Computed values

1. MgSc2VO6 (#1): r2SCAN+U and HSE06 ε(0) 19.2
2. MnV(PO4)2F2 (#2): r2SCAN+U and HSE06 ε(0) 17.0
3. C12H8MnN4S2 (#15): r2SCAN+rVV10 and HSE06 ε(0) 4.9
4. ScAlSe3 (#40): r2SCAN and r2SCAN+rVV10 ε(0) 10.3
5. Ba3CrSn2O9 (C2/m): r2SCAN+U and HSE06 ε(0) 28.7
6. Sr2CrN3 (#2): r²SCAN ε(0) 15.6
7. Ca2Pd3O8 (R-3m): r²SCAN ε(0) 10.6
8. Li4BaAs2 (R-3m): GGA-PBEsol (remark: doubtful) ε(0) 20.1
9. Y2HfTiN2O4 (#5): r2SCAN+D3(BJ) ε(0) 41.1
10. SrAl2Se2S2 (#66): r2SCAN and r2SCAN+rVV10 ε(0) 8.3
11. K2H6GeO6 (#148), on the lattice of K2H6PbO6: GGA-PBEsol (remark: doubtful: it relaxed to a cell whose proportions differ from the given one's by over 8%) ε(0) 8.5
12. SrPdPt2O6 (Cmmm): r²SCAN ε(0) 13.9
13. Cu3AuS2 (#155): SG4 ε(0) 18.9
14. ScInS3 (#36): r2SCAN and r2SCAN+rVV10 ε(0) 12.2
15. BiGeTe3 (#162): r2SCAN and r2SCAN+rVV10 ε(0) 28.4
16. vlodavetsite (Ca2Al(SO4)2ClF2·4H2O): r²SCAN ε(0) 6.7